r2SCAN with HSE06 band edges run on scandium monoselenide/germanium(110) (remark: this method failed its lab check) finished: Schottky barrier Φn = 0.67 eV, Schottky barrier Φp = -0.01 eV
r²SCAN run on Au3GaSn2 (I4/mmm) finished: average net Bader charge per Au atom = -0.74 e, average net Bader charge per Ga atom = 0.64 e, average net Bader charge per Sn atom = 0.79 e
r2SCAN+SOC run on Hf2Pt2AlSb (I-42d), electrons (remark: The undoped crystal's own electrons and holes change the coefficient by 10 μV/K or more up to 10¹⁸ per cm³ at 900 K, and the second set's often at heavier doping and lower temperature too. Those values hang on the gap, and on giving electrons and holes the same relaxation time. HSE06 gives these bands a gap of 1.24 eV) finished: thermopower at room temperature for a doping level of 1e+18 cm⁻³ = -499 uV/K, thermopower at room temperature for a doping level of 1e+19 cm⁻³ = -308 uV/K, thermopower at room temperature for a doping level of 1e+20 cm⁻³ = -161 uV/K, thermopower at room temperature for a doping level of 1e+21 cm⁻³ = -55 uV/K
r2SCAN+U run on TbVO3 (Pnma), (100) surface, ending in 2 O over Tb finished: surface formation energy = 1.54 J/m2
r2SCAN+rVV10 run on (001)-oriented Th2MnN3 surface (Immm) finished: surface formation energy = 1.73 J/m2
r²SCAN run on Zn6Ag2Pt (C2/c) finished: free-carrier plasma frequency = 6.87 eV, RMS Fermi velocity = 10.7 ×10⁵ m/s, ρ0 × λ = 11.6 ×10⁻¹⁶ Ω m², min. plasma freq. = 6.50 eV, largest principal plasma frequency = 7.06 eV, ρλ along the most favorable axis = 11.0 ×10⁻¹⁶ Ω m²
r2SCAN+SOC run on wolframite-type InVO4 (P2/c), electrons finished: thermopower at room temperature for a doping level of 1e+18 cm⁻³ = -657 uV/K, thermopower at room temperature for a doping level of 1e+19 cm⁻³ = -459 uV/K, thermopower at room temperature for a doping level of 1e+20 cm⁻³ = -263 uV/K, thermopower at room temperature for a doping level of 1e+21 cm⁻³ = -95 uV/K
r²SCAN run on AlTi8C4 (I4/m), dilute solid solution of copper (remark: it replaces Al) finished: ΔH_sol at saturation = 0.69 eV, solute relaxation volume = -2.5 Å³ per solute atom
HSE06 run on Rb6Si2O7 (P21/c) finished: calculated smallest direct band-gap energy Eg,dir = 4.84 eV, calculated energy gap including spin-orbit interaction = 4.84 eV
r²SCAN run on Pt3Ti5 (Cmmm) finished: N(E) within ~0.4 eV of EF = 1.155 states/eV per atom
PBEsol run on TiLi4S4 (I-42m) finished: mass density = 1.887 g/cm³, average nearest-neighbor distance ⟨dNN⟩ = 2.342 Å, unit cell dimension a = 5.830 Å, cell parameter along the c axis = 10.56 Å, average of the 4 shortest interatomic distances from the Ti site = 2.240 Å
CAM-B3LYP+SOC run on Sc2BiLaO6 (R3), at the lattice parameters of LaBiAl2O6 (remark: without LO-TO splitting) finished: ω_max(Γ) = 911 1/cm
HSE06 run on TcCoSi14N32 (P-1) finished: calculated band gap = 2.05 eV
HSE06 run on VBi2Na3Se6 (C2/m) finished: calculated band gap = 1.39 eV
HSE06 run on InCs2Br3F2 (P4/mmm) finished: calculated band gap = 4.02 eV
r2SCAN+D4 run on Na5BrI4 (I4/mmm), S_{I} (site 2 of 2), sublattice concentration 1/12 (remark: doubtful: it includes the strain energy of another functional's geometry) finished: ΔE_sub = 2.53 eV
r2SCAN+rVV10 run on tetragonal silver tetraiodomercurate finished: root mean square atomic displacement (Ag, ∥ c, 298 K) = 0.245 Å, u_rms of Ag perpendicular to c at 298 K = 0.236 Å, root mean square atomic displacement (Hg, ∥ c, 298 K) = 0.204 Å, u_rms of Hg perpendicular to c at 298 K = 0.214 Å, root mean square atomic displacement (I, ∥ c, 298 K) = 0.185 Å, u_rms of I perpendicular to c at 298 K = 0.191 Å
r2SCAN+rVV10 run on TlMgScCl6 (P-31c) finished: compression modulus = 22 GPa
r²SCAN run on FeAs3 (Im-3) finished: maximum on-site magnetic moment = 1.30 Bohr magnetons, magnetic polarization J = 0.00 T, modulus of the electron spin polarization P(EF) = 0.00 %, energetic preference for ferromagnetism over the lowest-lying alternative ordering = -7 meV per magnetic atom
r²SCAN run on AgBa2C (Cmce) finished: net magnetization = 0.00 μ_B/atom
r²SCAN run on La2AgF8 (C2/m) finished: bulk modulus divided by modulus of rigidity = 1.81, longitudinal acoustic velocity = 3.57 km s⁻¹, S-wave velocity VS = 2.01 km s⁻¹, average sound velocity = 2.24 km s⁻¹, Debye temperature θD = 262 K, κL,min = 0.65 W/m·K
r2SCAN+U+rVV10 run on SnCrInCl6 (P312) finished: VB1–VB2 splitting in the spin channel of the VBM = 0.37 eV
PBEsol run on Nb3GaC2 (P63/mmc) finished: N(E) within ~0.4 eV of EF = 0.317 states/eV per atom
r²SCAN run on NiCa2AsN (P4/mmm) finished: N(EF) = 0.40 per eV per atom